First-principles data

Calculations on ScInN₂ (R-3m, #166) with PBE yield a conventional cell volume (hexagonal axes) of 147.0 Å³ and a number of formula units Z of 3.

Calculations on PbCd5Se4Te2 (P3m1) with PBEsol yield a conventional cell volume (12 atoms) of 381.9 Å³.

With PBEsol, we obtain for Cr₈Al (C2/m, #12) (remark: doubtful: it relaxed to a cell whose proportions differ from the given one's by over 8%) a conventional cell volume of 206.7 Å³ and a number of atoms in the cell of 18.

Calculations on Hf₅NbN₆ (P-3m1, #164) with PET-OMAD-S (machine-learned potential) yield a conventional cell volume (12 atoms) of 134.7 Å³ and a volume per atom of 11.23 Å³.

With GFN1-xTB (tight binding), we obtain for InGa₄AlAs₆ (Cm, #8) a conventional cell volume (Z = 2) of 570.7 Å³ and a volume per atom of 23.78 Å³.

Calculations on KTcO3 (P21/m) with SevenNet-l3i5 (machine-learned potential) yield a conventional cell volume (Z = 2) of 214.8 Å³.

Calculations on LuCu₆N₈ (Fm-3m, #225) with PBEsol yield a conventional cell volume (Z = 4) of 743.7 Å³ and a volume per atom of 12.39 Å³.

Calculations on Ir2B (P63/mmc) with r2SCAN yield a conventional cell volume of 71.04 Å³, a number of atoms in the cell of 6 and a volume per atom of 11.84 Å³.